DFT results

Rb₃Mo₂Br₉ (P6₃/mmc, No. 194) | r2SCAN+U+rVV10 | electron mass (in the ab plane) 1.5 m_e | electron mass (along c) 26 m_e